1. Ni(NO3)2·2H2O (P21/c): DFT-HSE06 electronic permittivity 2.58, refractive index 1.60, birefringence 0.157, reflectance below the gap 0.054, electronic polarisability 11.2 Å³ per formula unit
2. I1 N1 Th1 (P4/nmm): DFT-HSE06 electronic permittivity 5.52, refractive index 2.35, birefringence 0.247, reflectance below the gap 0.162, electronic polarisability 11.2 Å³ per formula unit
3. Cd1 Cs1 Pr1 Te3 (Cmcm): r2SCAN and r2SCAN+rVV10 electronic permittivity 6.14, ionic permittivity 5.91, refractive index 2.48, birefringence 0.404, reflectance below the gap 0.181, electronic polarisability 35.0 Å³ per formula unit
4. Al1 B6 O18 Sr6 Y1 (R-3): DFT-HSE06 electronic permittivity 2.92, refractive index 1.71, birefringence 0.016, reflectance below the gap 0.068, electronic polarisability 36.2 Å³ per formula unit
5. O6 Sr2 Ta1 Y1 (P21/c): r2SCANh electronic permittivity 3.87
6. Cu2 Hg1 S3 Se1 Si1 (Cm): DFT-r2SCAN electronic permittivity 8.92, ionic permittivity 4.93, refractive index 2.99, birefringence 0.207, reflectance below the gap 0.248, electronic polarisability 27.7 Å³ per formula unit
7. Cu2TeS3 (Cc): DFT-r2SCAN electronic permittivity 11.7, ionic permittivity 3.54, refractive index 3.41, birefringence 0.388, reflectance below the gap 0.299, electronic polarisability 22.5 Å³ per formula unit
8. Al1 Ga1 Mn1 Se4 (I-4): r2SCAN+rVV10 and HSE06 electronic permittivity 5.81, ionic permittivity 2.62, refractive index 2.41, birefringence 0.009, reflectance below the gap 0.171, electronic polarisability 25.4 Å³ per formula unit
9. Ag1 Ga1 Ge1 Se4 (I-4): DFT-HSE06 electronic permittivity 7.11, refractive index 2.67, birefringence 0.017, reflectance below the gap 0.207, electronic polarisability 27.8 Å³ per formula unit
10. Bi1 Fe2 O6 Y1 (R3): DFT-HSE06 electronic permittivity 5.69, refractive index 2.39, birefringence 0.111, reflectance below the gap 0.168, electronic polarisability 17.5 Å³ per formula unit
11. As2 Mn2 Sr1 (I4/mmm): r2SCAN and HSE06 electronic permittivity 10.2, ionic permittivity 11.4, refractive index 3.19, birefringence 0.013, reflectance below the gap 0.273, electronic polarisability 19.6 Å³ per formula unit
12. Ca2 O6 Pt1 Sc1 (P21/c): DFT-HSE06 electronic permittivity 7.92, refractive index 2.81, birefringence 0.336, reflectance below the gap 0.226, electronic polarisability 19.9 Å³ per formula unit